DFT results

At the r2SCAN meta-GGA level, ScGa3 on AlGaN2(000-1) shows an interfacial energy σ of 0.79 J m-2.
At the r2SCAN meta-GGA level, Ni2Ge on ZnS(110) shows an interfacial energy σ of 1.27 J m-2.
According to r2SCAN meta-GGA, Ca on ZnSe(110) has an interfacial energy σ of -4.57 J m-2.
At the r2SCAN meta-GGA level, Ni2P on AlGaN2(0001) shows an interfacial energy σ of 1.01 J m-2.
According to r2SCAN meta-GGA, TiC on AlN(0001) has an interfacial energy σ of 1.40 J m-2.
At the r2SCAN meta-GGA level, Pd2Ge on 3C-SiC(110) shows an interfacial energy σ of 2.15 J m-2.
At the r2SCAN meta-GGA level, In on AlAs(110) shows an interfacial energy σ of 0.38 J m-2.
At the r2SCAN meta-GGA level, La5Si3 on Si(001), with interfacial Pd shows an interfacial energy σ of -0.21 J m-2.